Calculations on Zn2CdSe3 (No. 24) with Stillinger-Weber (force field) yield a cell volume of 557.9 Å³, a number of formula units Z of 4 and a volume per atom of 23.25 Å³.
Calculations on Pb2Cu2Cl7 (No. 12) with r²SCAN+U+rVV10 yield a cell volume (22 atoms) of 600.8 Å³ and a volume per atom of 27.31 Å³.
With DFT-PBEsol, we obtain for Ca2Ti3Ge4 (No. 14) a cell volume of 333.9 Å³ and a number of formula units Z of 2.
Calculations on Ruddlesden-Popper Ca3Ti2O7 with DFT-r2SCAN yield a cell volume of 571.2 Å³ and a number of atoms in the cell of 48.
With DFT-r2SCAN, we obtain for AlGaPSb (No. 6) a cell volume of 196.7 Å³ and a number of formula units Z of 2.
Calculations on BaCdSe2 (No. 62) with LAK yield a cell volume of 514.4 Å³, a number of formula units Z of 4 and a volume per atom of 32.15 Å³.
Calculations on NiSiP (No. 216) with MACE-MPA-0 (machine-learned potential) yield a cell volume (Z = 4) of 164.4 Å³.
With PET-OMat-S+D3(BJ) (machine-learned potential), we obtain for AlBNP (No. 187) a cell volume (4 atoms) of 56.31 Å³ and a volume per atom of 14.08 Å³.
Calculations on Ca2Pd2TeSeO12 (No. 5) with HISS yield a cell volume of 440.6 Å³ and a number of atoms in the cell of 36.
Calculations on BiSb3Se6 (No. 160) with r²SCAN+D3(BJ) yield a cell volume (hexagonal axes, Z = 3) of 824.1 Å³ and a volume per atom of 27.47 Å³.
Calculations on Hf4NiCu (No. 97) with DFT-PBE yield a cell volume of 220.0 Å³ and a number of formula units Z of 2.
With r²SCAN+rVV10, we obtain for Eu4Cl7F (No. 31) a cell volume of 553.0 Å³ and a number of formula units Z of 2.
Calculations on Co9CuPd2 (No. 71) with DFT-PBEsol yield a cell volume (Z = 2) of 270.8 Å³.
Calculations on BePbSb2 (No. 122) with AM05 yield a cell volume of 464.0 Å³ and a number of formula units Z of 4.
Calculations on Mg2CdTeO6 (R3) with SevenNet-l3i5+D3(BJ) (machine-learned potential) yield a cell volume (hexagonal axes, 30 atoms) of 349.1 Å³.
Calculations on CaCoIn (Pnma) with DFT-r2SCAN yield a cell volume (12 atoms) of 247.8 Å³.
With r²SCAN+SOC, we obtain for Nb3Mo5 (No. 38) a cell volume of 262.7 Å³ and a number of atoms in the cell of 16.
With DFT-HSE06, we obtain for SnZrI5Cl (No. 1) a cell volume of 328.6 Å³ and a number of formula units Z of 1.
With DFT-r2SCAN, we obtain for NaPbRhF6 (P42nm) a cell volume of 280.1 Å³ and a number of atoms in the cell of 18.
With DFT-PBEsol, we obtain for TiMoCN (No. 156) a cell volume (4 atoms) of 40.17 Å³.
Calculations on BiSbTe3 (No. 12) with r²SCAN+rVV10 yield a cell volume (20 atoms) of 689.0 Å³ and a volume per atom of 34.45 Å³.
With CHGNet 0.3.0 (machine-learned potential), we obtain for rutile vanadium dioxide (remark: doubtful: it relaxed to a cell whose proportions differ from the given one's by over 8%) a cell volume (Z = 2) of 61.81 Å³.
With r²SCANh, we obtain for LiGaO2 (I-42d) a cell volume (16 atoms) of 170.1 Å³.
Calculations on CaSc2FeO6 (R-3) with DFT-PBEsol yield a cell volume (hexagonal axes) of 347.0 Å³ and a number of atoms in the cell of 30.
With DFT-r2SCAN, we obtain for TaPbSe2 (No. 187) a cell volume of 98.11 Å³ and a number of atoms in the cell of 4.
With DFT-r2SCAN, we obtain for Ru5Co (No. 155) a cell volume (hexagonal axes) of 233.5 Å³, a number of atoms in the cell of 18 and a volume per atom of 12.97 Å³.
With r²SCAN+D4, we obtain for Cd2HgS2Te (No. 119) a cell volume of 339.5 Å³ and a number of formula units Z of 2.
Calculations on Mg2Hg5Se2Te5 (R3m) with SevenNet-0 (machine-learned potential) yield a cell volume (hexagonal axes, Z = 3) of 1431 Å³ and a volume per atom of 34.07 Å³.
Calculations on Au4Zn (No. 166) with DFT-PBEsol yield a cell volume (hexagonal axes, 15 atoms) of 246.5 Å³.
Calculations on NbNi7Pt4 (No. 2) with DFT-r2SCAN yield a cell volume (12 atoms) of 154.0 Å³.
With DFT-PBE, we obtain for Al2NP (No. 26) a cell volume of 120.1 Å³ and a number of formula units Z of 2.
With DFT-PBEsol, we obtain for YSc5AlN7 (No. 160) a cell volume (hexagonal axes) of 469.5 Å³ and a number of formula units Z of 3.